DFT results

Calculations on IrPd8Pt2 (C2/m) with r2SCAN yield a plasma energy of 4.62 eV, a Fermi velocity vF (rms) of 2.98 ×10⁵ m/s, a resistivity–mean free path product (ρλ) of 8.58 ×10⁻¹⁶ Ω m², a minimum plasma energy ħω_p of 4.34 eV, a largest principal plasma frequency of 4.94 eV and a product of resistivity and electron mean free path along the most favourable axis of 7.62 ×10⁻¹⁶ Ω m².
With r²SCAN+U shifted to the HSE06 gap, we obtain for In3MoO7 (P21) a calculated onset energy in excess of the band gap Eg of 0.83 eV, an absorption threshold for vertical transitions at α = 10 μm⁻¹ of 3.55 eV, an α_dir(589 nm) of 0.19 per μm and an ideal solar cell efficiency η (thickness L = 0.5 μm, direct absorption) of 10.2 %.